First-principles data

r²SCAN+rVV10 predicts that monoclinic AlBr4Cl2Sc [C2] has a net moment of 0.00 μB/atom.

r²SCANh gives zircon-type lutetium orthovanadate [I41/amd] a net moment of 0.00 μB/atom.

r2SCAN predicts that monoclinic MoReSi2 [P21] has a net moment of 0.00 μB/atom.

revPBE+D3 gives orthorhombic terbium manganite (remark: in its own antiferromagnetic order; 4f moments left out) a net moment of 0.00 μB/atom.

r2SCAN gives triclinic Li5O16Ti8 [P1] a net moment of 0.00 μB/atom.

r²SCAN+rVV10 predicts that Rb3TlNp3S8 [R-3m] has a net moment of 0.60 μB/atom.

r2SCAN predicts that tetragonal Al2Ni9Te [P4/mmm] has a net moment of 0.15 μB/atom.

r2SCAN gives orthorhombic FePt14Ru [Amm2] a net moment of 0.00 μB/atom.

r2SCAN predicts that KTaB2O6 [Pmn21] has a net moment of 0.00 μB/atom.

PBEsol+SOC gives tetragonal AsMnOSc [P4/nmm] a net moment of 0.44 μB/atom.

r²SCAN+rVV10 predicts that alpha-ruthenium(III) iodide [R-3] has a net moment of 0.25 μB/atom.

r2SCAN predicts that hexagonal Am (americium) [P63/mmc] has a net moment of 0.00 μB/atom.

r2SCAN gives monoclinic AuNbTi [P21/m] a net moment of 0.00 μB/atom.

r2SCAN predicts that trigonal CaNi2Si2Zr [P-3m1] has a net moment of 0.00 μB/atom.

r2SCAN predicts that ThRuP8 [P-31c] has a net moment of 0.00 μB/atom.

r2SCAN predicts that ScTi5 [C2/c] has a net moment of 0.00 μB/atom.

r²SCAN+U gives triclinic Bi2CuF11 [P-1] a net moment of 0.00 μB/atom.

r2SCAN gives tetragonal C16PtSi15 [I-42m] a net moment of 0.00 μB/atom.

r²SCAN+U gives monoclinic Cl6Cs3I2U [C2/m] a net moment of 0.08 μB/atom.

optB88-vdW gives Mn3Al2Sn [P-3m1] a net moment of 1.35 μB/atom.

r2SCAN gives tetragonal CoSc2 [I4/mcm] a net moment of 0.00 μB/atom.

r2SCAN predicts that hexagonal AlN3OSi2 [P63/m] has a net moment of 0.00 μB/atom.

r2SCAN gives tetragonal CuNdSb2 [P4/nmm] (remark: 4f moments left out) a net moment of 0.00 μB/atom.

r²SCAN+rVV10 gives tetragonal As5BrCa8 [I-4] a net moment of 0.00 μB/atom.